At the r2SCAN meta-GGA level, In3Rh2Zr2 (space group C2/m, monoclinic) shows an electric field gradient V_zz at Zr of 2.95 ×10²¹ V/m², a (V_xx − V_yy)/V_zz at the Zr site of 0.90, a magnitude of the Zr quadrupole coupling constant of 12.6 MHz, a highest-frequency Zr NQR line of 3.38 MHz, an electric field gradient V_zz at Rh of 5.11 ×10²¹ V/m² and a (V_xx − V_yy)/V_zz at the Rh site of 0.66.
At the r2SCAN+rVV10 level, C2H4N8O2Zn (space group C2/c, monoclinic) shows an electric field gradient V_zz at O of -14.4 ×10²¹ V/m², a (V_xx − V_yy)/V_zz at the O site of 0.63, a magnitude of the O quadrupole coupling constant of 8.90 MHz and a highest-frequency O NQR line of 2.50 MHz.
According to r2SCAN meta-GGA, TaW2Mo (space group Immm) has an electric field gradient V_zz at Ta of 4.26 ×10²¹ V/m², a (V_xx − V_yy)/V_zz at the Ta site of 0.61, a magnitude of the Ta quadrupole coupling constant of 327 MHz, a highest-frequency Ta NQR line of 67.2 MHz, an electric field gradient V_zz at W of -5.18 ×10²¹ V/m² and a (V_xx − V_yy)/V_zz at the W site of 0.38.
At the r2SCAN meta-GGA level, AuTiHf2N (space group P4/mmm, tetragonal) shows an electric field gradient V_zz at Ti of -8.08 ×10²¹ V/m² and a (V_xx − V_yy)/V_zz at the Ti site of 0.01.
At the r2SCAN meta-GGA level, thiospinel Rh2CoS4 (space group Fd-3m, cubic) shows an electric field gradient V_zz at Co of 0.00 ×10²¹ V/m², an electric field gradient V_zz at Rh of -4.09 ×10²¹ V/m², a (V_xx − V_yy)/V_zz at the Rh site of 0.00, an electric field gradient V_zz at S of 0.51 ×10²¹ V/m², a (V_xx − V_yy)/V_zz at the S site of 0.00 and a magnitude of the S quadrupole coupling constant of 0.853 MHz.
At the r2SCAN+rVV10 level, C21H21ClO3Sn (space group R3, rhombohedral) shows an electric field gradient V_zz at Sn of 34.7 ×10²¹ V/m², a (V_xx − V_yy)/V_zz at the Sn site of 0.00, an electric field gradient V_zz at O of 17.3 ×10²¹ V/m², a (V_xx − V_yy)/V_zz at the O site of 0.70, a magnitude of the O quadrupole coupling constant of 10.7 MHz and a highest-frequency O NQR line of 2.97 MHz.
At the r2SCAN meta-GGA level, fischesserite AuAg3Se2 shows an electric field gradient V_zz at Ag of -2.83 ×10²¹ V/m², a (V_xx − V_yy)/V_zz at the Ag site of 0.65, an electric field gradient V_zz at Se of 6.41 ×10²¹ V/m² and a (V_xx − V_yy)/V_zz at the Se site of 0.00.
At the r2SCAN+rVV10 level, CdCu2GeTe3Se (space group Cm, monoclinic) shows an electric field gradient V_zz at Cu of -0.91 ×10²¹ V/m², a (V_xx − V_yy)/V_zz at the Cu site of 0.36, a magnitude of the Cu quadrupole coupling constant of 4.82 MHz, a highest-frequency Cu NQR line of 2.46 MHz, an electric field gradient V_zz at Cd of 2.48 ×10²¹ V/m² and a (V_xx − V_yy)/V_zz at the Cd site of 0.15.
At the r2SCAN+U level, GeVF4 (space group Pmn21) shows an electric field gradient V_zz at Ge of 9.80 ×10²¹ V/m², a (V_xx − V_yy)/V_zz at the Ge site of 0.25, a magnitude of the Ge quadrupole coupling constant of 46.4 MHz, a highest-frequency Ge NQR line of 7.70 MHz, an electric field gradient V_zz at V of -4.02 ×10²¹ V/m² and a (V_xx − V_yy)/V_zz at the V site of 0.54.
At the r2SCAN meta-GGA level, AgPd3Zr6Hf2 (space group P4/mmm, tetragonal) shows an electric field gradient V_zz at Hf of 5.99 ×10²¹ V/m², a (V_xx − V_yy)/V_zz at the Hf site of 0.00, a magnitude of the Hf quadrupole coupling constant of 488 MHz, a highest-frequency Hf NQR line of 105 MHz, an electric field gradient V_zz at Ag of -6.46 ×10²¹ V/m² and a (V_xx − V_yy)/V_zz at the Ag site of 0.00.
According to r2SCAN+rVV10, Nb3K2Br9 (space group C2/m, monoclinic) has an electric field gradient V_zz at K of -1.40 ×10²¹ V/m², a (V_xx − V_yy)/V_zz at the K site of 0.95, a magnitude of the K quadrupole coupling constant of 2.04 MHz and a highest-frequency K NQR line of 1.17 MHz.
According to r2SCAN meta-GGA, Pd4As (space group P-421c, tetragonal) has an electric field gradient V_zz at As of -0.48 ×10²¹ V/m², a (V_xx − V_yy)/V_zz at the As site of 0.00, a magnitude of the As quadrupole coupling constant of 3.59 MHz and a highest-frequency As NQR line of 1.79 MHz.
According to r2SCAN meta-GGA, Ca3H5Br (space group Cmcm) has an electric field gradient V_zz at Br of -3.32 ×10²¹ V/m², a (V_xx − V_yy)/V_zz at the Br site of 0.51, a magnitude of the Br quadrupole coupling constant of 24.8 MHz and a highest-frequency Br NQR line of 12.9 MHz.
According to r2SCAN meta-GGA, Cu3Ca2Si (space group P63/mmc, hexagonal) has an electric field gradient V_zz at Ca of -0.13 ×10²¹ V/m², a (V_xx − V_yy)/V_zz at the Ca site of 0.00, a magnitude of the Ca quadrupole coupling constant of 0.130 MHz, a highest-frequency Ca NQR line of 0.028 MHz, an electric field gradient V_zz at Cu of -2.66 ×10²¹ V/m² and a (V_xx − V_yy)/V_zz at the Cu site of 0.89.
According to r2SCAN meta-GGA, Cu2MgY (space group Amm2, orthorhombic) has an electric field gradient V_zz at Y of -3.33 ×10²¹ V/m², a (V_xx − V_yy)/V_zz at the Y site of 0.29, an electric field gradient V_zz at Mg of -0.42 ×10²¹ V/m², a (V_xx − V_yy)/V_zz at the Mg site of 0.22, a magnitude of the Mg quadrupole coupling constant of 2.03 MHz and a highest-frequency Mg NQR line of 0.602 MHz.
According to r2SCAN meta-GGA, SrCu2F8 (space group I-4) has an electric field gradient V_zz at Cu of -22.8 ×10²¹ V/m², a (V_xx − V_yy)/V_zz at the Cu site of 0.02, a magnitude of the Cu quadrupole coupling constant of 121 MHz and a highest-frequency Cu NQR line of 60.6 MHz.
According to r2SCAN meta-GGA, AlCuSm (space group P-62m, hexagonal) has an electric field gradient V_zz at Al of 0.68 ×10²¹ V/m², a (V_xx − V_yy)/V_zz at the Al site of 0.20, a magnitude of the Al quadrupole coupling constant of 2.42 MHz and a highest-frequency Al NQR line of 0.720 MHz.
According to r2SCAN+rVV10, C4H6N3NaO6 (space group P21/c, monoclinic) has an electric field gradient V_zz at Na of -0.34 ×10²¹ V/m², a (V_xx − V_yy)/V_zz at the Na site of 0.69, a magnitude of the Na quadrupole coupling constant of 0.863 MHz and a highest-frequency Na NQR line of 0.464 MHz.
According to r2SCAN+U, FeAgBaF7 (space group Cc, monoclinic) has an electric field gradient V_zz at Fe of 2.59 ×10²¹ V/m² and a (V_xx − V_yy)/V_zz at the Fe site of 0.07.
According to r2SCAN meta-GGA, Zn3Pt4La2Ge (space group P-4m2, tetragonal) has an electric field gradient V_zz at La of 2.16 ×10²¹ V/m², a magnitude of the La quadrupole coupling constant of 10.8 MHz, a highest-frequency La NQR line of 2.30 MHz, an electric field gradient V_zz at Ge of -0.78 ×10²¹ V/m² and a (V_xx − V_yy)/V_zz at the Ge site of 0.00.
At the r2SCAN+U level, CuAl6(PO4)4(OH)8·4H2O (space group P-1) shows an electric field gradient V_zz at Cu of -15.1 ×10²¹ V/m², a (V_xx − V_yy)/V_zz at the Cu site of 0.36, a magnitude of the Cu quadrupole coupling constant of 80.4 MHz and a highest-frequency Cu NQR line of 41.0 MHz.
According to r2SCAN meta-GGA, RhSbTe (space group Pca21, orthorhombic) has an electric field gradient V_zz at Te of 11.2 ×10²¹ V/m² and a (V_xx − V_yy)/V_zz at the Te site of 0.07.
At the r2SCAN meta-GGA level, Co9Zr2Y (space group R-3m, rhombohedral) shows an electric field gradient V_zz at Y of 6.00 ×10²¹ V/m², a (V_xx − V_yy)/V_zz at the Y site of 0.00, an electric field gradient V_zz at Zr of 2.26 ×10²¹ V/m², a (V_xx − V_yy)/V_zz at the Zr site of 0.00, a magnitude of the Zr quadrupole coupling constant of 9.60 MHz and a highest-frequency Zr NQR line of 2.88 MHz.
At the r2SCAN meta-GGA level, Mo3Mn3Si2 (space group R32) shows an electric field gradient V_zz at Mo of 3.90 ×10²¹ V/m², a (V_xx − V_yy)/V_zz at the Mo site of 0.24, a magnitude of the Mo quadrupole coupling constant of 2.07 MHz, a highest-frequency Mo NQR line of 0.615 MHz, an electric field gradient V_zz at Mn of -2.09 ×10²¹ V/m² and a (V_xx − V_yy)/V_zz at the Mn site of 0.60.